Computed values

ZrSnTe (space group P4/nmm), (100) surface, ending in ZrSnTe over ZrSnTe by r2SCAN → workfunction 4.40 eV
Ga8Cu3Ca3 (0 0 1) (space group Immm, no. 71) by r2SCAN → workfunction 3.39 eV
Ta2CrB2 (space group P4/mbm), (100) surface, ending in B over Ta by r2SCAN → workfunction 4.25 eV
Pd8AgZn2 (space group Immm), (010) surface, 10.3 Å film by LDA → workfunction 5.27 eV